Calculated properties

| Compound | Symmetry | Theory | Reflectivity difference ΔR between polarisations at λ = 555 nm [points] |
|---|---|---|---|
| Pd-In-Al compound Pd₂InAl | Fm-3m | r2SCAN meta-GGA | 0 |